{"compound": "orthorhombic TiV₂Fe", "space_group": "Immm", "method": "r2SCAN meta-GGA", "elastic tensor component C11 [GPa]": 372, "elastic tensor component C12 [GPa]": 133, "elastic tensor component C13 [GPa]": 98.4, "elastic tensor component C22 [GPa]": 333, "elastic tensor component C23 [GPa]": 143, "elastic tensor component C33 [GPa]": 338}
{"compound": "orthorhombic Au₃In₂Ga", "space_group": "Cmcm", "method": "r2SCAN meta-GGA", "optical dielectric constant (real part, 633 nm)": -21, "imaginary permittivity ε″ at 633 nm": 24}
{"compound": "monoclinic Ge₃As₂P", "space_group": "C2/m", "method": "HSE06 with spin–orbit coupling", "thermoelectric power of the undoped crystal along its lowest-resistivity direction at 600 K [uV/K]": 555, "thermoelectric power of the undoped crystal along its lowest-resistivity direction at 900 K [uV/K]": 349, "intrinsic thermopower along the second most conductive direction at 600 K [uV/K]": -218, "intrinsic thermopower along the second most conductive direction at 900 K [uV/K]": -164, "intrinsic Seebeck coefficient along the least conductive principal axis at 600 K [uV/K]": -913, "intrinsic Seebeck coefficient along the least conductive principal axis at 900 K [uV/K]": -696}
{"compound": "triclinic C₁₆H₁₈CuO₁₀", "space_group": "P1̄", "method": "r2SCAN+rVV10 shifted to the HSE06 gap", "n∞": 1.73, "clamped-ion dielectric permittivity ε(∞)": 3.01, "589 nm refractive index": 1.78, "optical anisotropy Δn in the long-wavelength limit": 0.405, "birefringence at 589 nm": 0.455, "V-number": 24}
{"compound": "M-fergusonite LuNbO₄", "system": "point defect Mg_Lu, in the growth limit that most favours this defect", "method": "r2SCAN with HSE06 band edges", "formation energy (charge -1, Fermi level at VBM) [eV]": 3.19}
{"compound": "monoclinic RaBiO₂I", "space_group": "C2/c", "system": "point defect S_O, substituted fraction x = 1/12", "method": "DFT (PBEsol)", "ΔE_sub [eV]": 2.58}
{"compound": "K2NaMoF6", "space_group": "Fm-3m", "method": "HSE06 hybrid DFT", "magnitude of the largest Mo magnetic moment within atomic spheres [μ_B]": 1.72}
{"compound": "C12H14CaN2O8", "space_group": "C2/m", "method": "r2SCAN+rVV10", "mean Ca Bader volume [Å^3]": 11.7, "mean C Bader volume [Å^3]": 8.0, "mean O Bader volume [Å^3]": 17.0, "mean N Bader volume [Å^3]": 12.7, "mean H Bader volume [Å^3]": 4.4}
{"compound": "monoclinic HgBe₂Te₃", "space_group": "Cc", "method": "AMSET without the carriers' screening of phonons (r2SCAN's bands fitted to HSE06's, with spin-orbit coupling)", "POP share of the total hole scattering rate at 900 K (pure crystal) [%]": 95, "ratio of the maximum p-type power factor along the best axis to the worst-axis power factor at the same carrier concentration (AMSET, 900 K)": 1.3, "p-type PF_max (AMSET, best axis, 900 K) [μW/(cm K²)]": 16.1, "AMSET-predicted p-type electrical conductivity at a carrier density of 10¹⁹ cm⁻³ and T = 900 K [S/cm]": 28, "hole drift mobility μ computed using AMSET at a carrier density of 10¹⁹ cm⁻³ and 900 K [cm2/V·s]": 17}
{"compound": "cubic IrAsTe", "space_group": "P2₁3", "system": "for T = 600 K", "method": "r2SCAN meta-GGA", "median free path of the heat carriers [nm]": 60, "median group velocity of heat-carrying phonons [km s⁻¹]": 2.7, "κ-weighted median phonon relaxation time [ps]": 19}
{"compound": "trigonal Sr₂YSe₃", "space_group": "P3̄m1", "method": "r2SCAN+rVV10", "closest Y–Se contact distance [Å]": 2.93, "closest Sr–Se contact distance [Å]": 3.06}
{"compound": "monoclinic BaGa₂Si₂O₈", "space_group": "C2/c", "system": "point defect Al_Si, frac. coords [0.14, 0.07, 0.9], Wyckoff symbol 8f", "method": "r2SCAN with HSE06 band edges", "remark": "further charges may be stable", "ZPL (e⁻ capture at q = 0) [eV]": 4.70, "relaxation energy E_rel (electron capture, initial charge 0) [eV]": 1.73, "mean phonon energy ħω for electron capture at q = 0 [meV]": 57, "emission maximum assuming radiative electron capture by a center of charge 0 [eV]": 2.97, "FWHM at 300 K of the luminescence from electron capture by a centre of charge 0 [eV]": 0.83}
{"compound": "orthorhombic Ba₂InGaO₅", "space_group": "Imma", "system": "point defect Si_Ga, in the growth limit that most favours this defect", "method": "r2SCAN with HSE06 band edges", "formation energy (charge +1, Fermi level at VBM) [eV]": -1.44, "formation energy (charge 0, Fermi level at VBM) [eV]": 1.45}
{"compound": "hexagonal NbGaAl₄", "space_group": "P6₃22", "system": "spin-orbit: if heavy", "method": "r2SCAN with the coupling to phonons", "r2SCAN electronic specific heat coefficient γ, including any spin-orbit correction [mJ/(mol K²)]": 30.36}
{"compound": "TaPd9Ga2", "space_group": "I4/mmm", "system": "I4/mmm order with 56% unlike pairs", "method": "HSEsol", "calculated band gap Eg [eV]": 0.00}
{"compound": "monoclinic SnSbTe₄", "space_group": "C2/m", "method": "r2SCAN+rVV10", "energy of exfoliation [meV Å⁻²]": 19.7, "energy per atom required to isolate a layer from the bulk [meV per atom]": 102, "interlayer binding energy without relaxation of the isolated layer [meV Å⁻²]": 27.8, "monolayer density of states at the Fermi level [per eV per atom]": 0.40, "single-layer work function Φ [eV]": 5.20}
{"compound": "tetragonal Sc₂MgHf", "space_group": "P4/mmm", "method": "r2SCAN meta-GGA", "DOS at the Fermi level [per eV per atom]": 0.88}
{"compound": "orthorhombic B₄PAsSb₂", "space_group": "Pmm2", "method": "PET-MAD-S 1.6 (machine-learned potential)", "isotropic shear modulus μ (Hill approximation) [GPa]": 105.9, "E_Hill [GPa]": 248.7, "Voigt-Reuss-Hill Poisson ratio ν_VRH": 0.174, "empirically estimated Vickers hardness [GPa]": 15.99, "aggregate compressional wave velocity VP [km s⁻¹]": 7.076, "polycrystalline shear wave velocity [km s⁻¹]": 4.445}
{"compound": "hexagonal V₂CSb", "space_group": "P6₃/mmc", "method": "r2SCAN meta-GGA", "remark": "The state that began with all its spins parallel has moments of quite other sizes, and lies 24 meV per spin above this order in r2SCAN, which is far less than in the model. So its spins don't follow the model, and none of these values can be relied on", "Neel temperature [K]": 300, "molecular-field ordering temperature [K]": 386, "Weiss temperature [K]": -130, "width of the magnon spectrum [meV]": 343, "spin-wave velocity along the fastest direction [km s⁻¹]": 76}
{"compound": "K4B10O15(OH)4", "space_group": "C2/c", "system": "interstitial O", "method": "r2SCAN with HSE06 band edges", "unpaired electron count at charge 0": 0.00, "unpaired electron count at charge -1": 1, "unpaired electron count at charge -2": 0.00}
{"compound": "monoclinic BaYCuS₃", "space_group": "P2₁/m", "method": "r2SCAN meta-GGA", "ΔE_hull [meV per atom]": 35, "E_coh [eV atom⁻¹]": 5.11, "crystal density [g/cm3]": 4.40}
{"compound": "orthorhombic CsTe₄", "space_group": "Pbcm", "method": "r2SCAN+rVV10", "G-modulus [GPa]": 5, "elastic modulus [GPa]": 13}
{"compound": "cubic ZrFeRhGa", "space_group": "F4̄3m", "system": "(110) facet, 4.3 Å thick film", "method": "PBEsol+DMFT", "largest lasting magnetic moment of any d shell in the paramagnetic regime [μ_B]": 1.443, "largest unscreened (instantaneous) d-shell local moment [μ_B]": 2.174, "quasiparticle mass enhancement 1/Z": 2.681}
{"compound": "orthorhombic YIrB₄", "space_group": "Cmmm", "method": "r2SCAN meta-GGA", "electronic density of states N(EF) with SO coupling [per eV per atom]": 0.17, "cohesive energy with SOC [eV atom⁻¹]": 6.52}